Calculated properties

[r²SCAN] Sr5Zn2Al (space group I4/mcm): Drude plasma energy ħΩ_p = 2.33 eV, √⟨v_F²⟩ = 3.81 ×10⁵ m/s, bulk resistivity × electron mean free path = 35.7 ×10⁻¹⁶ Ω m², lowest Drude plasma frequency = 1.42 eV, maximum plasma energy ħω_p = 2.67 eV, ρλ product along the best axis = 27.6 ×10⁻¹⁶ Ω m²
[r²SCAN] Y2IrAgGa4 (space group Amm2): Drude plasma energy ħΩ_p = 3.79 eV, √⟨v_F²⟩ = 5.17 ×10⁵ m/s, bulk resistivity × electron mean free path = 18.7 ×10⁻¹⁶ Ω m², lowest Drude plasma frequency = 3.08 eV, maximum plasma energy ħω_p = 4.60 eV, ρλ product along the best axis = 13.1 ×10⁻¹⁶ Ω m²
[r²SCAN+rVV10] Y2Fe (space group I4/mmm, #139): Drude plasma energy ħΩ_p = 3.02 eV, √⟨v_F²⟩ = 2.72 ×10⁵ m/s, bulk resistivity × electron mean free path = 17.0 ×10⁻¹⁶ Ω m², lowest Drude plasma frequency = 2.54 eV, maximum plasma energy ħω_p = 3.23 eV, ρλ product along the best axis = 15.4 ×10⁻¹⁶ Ω m²
[r²SCAN] ScMgNiIr (space group F-43m): Drude plasma energy ħΩ_p = 4.03 eV, √⟨v_F²⟩ = 5.64 ×10⁵ m/s, bulk resistivity × electron mean free path = 18.3 ×10⁻¹⁶ Ω m², transport spin polarization = 15 %
[r²SCAN] Sc5NiGa4 (space group P4/mmm): Drude plasma energy ħΩ_p = 3.38 eV, √⟨v_F²⟩ = 4.24 ×10⁵ m/s, bulk resistivity × electron mean free path = 20.6 ×10⁻¹⁶ Ω m², lowest Drude plasma frequency = 2.94 eV, maximum plasma energy ħω_p = 3.58 eV, ρλ product along the best axis = 18.6 ×10⁻¹⁶ Ω m²
[r²SCAN] TiV5Mo4 (space group P4/mmm): Drude plasma energy ħΩ_p = 5.42 eV, √⟨v_F²⟩ = 4.29 ×10⁵ m/s, bulk resistivity × electron mean free path = 7.89 ×10⁻¹⁶ Ω m², lowest Drude plasma frequency = 3.75 eV, maximum plasma energy ħω_p = 6.09 eV, ρλ product along the best axis = 6.24 ×10⁻¹⁶ Ω m²
[r²SCAN] Mg2Co5Ge4 (space group Fmmm, #69): Drude plasma energy ħΩ_p = 3.18 eV, √⟨v_F²⟩ = 3.64 ×10⁵ m/s, bulk resistivity × electron mean free path = 19.6 ×10⁻¹⁶ Ω m², lowest Drude plasma frequency = 2.30 eV, maximum plasma energy ħω_p = 4.35 eV, ρλ product along the best axis = 11.8 ×10⁻¹⁶ Ω m²
[r²SCAN] Li3Ag4Zn2 (space group P-3m1, #164): Drude plasma energy ħΩ_p = 7.38 eV, √⟨v_F²⟩ = 10.5 ×10⁵ m/s, bulk resistivity × electron mean free path = 9.95 ×10⁻¹⁶ Ω m², lowest Drude plasma frequency = 6.13 eV, maximum plasma energy ħω_p = 7.94 eV, ρλ product along the best axis = 8.70 ×10⁻¹⁶ Ω m²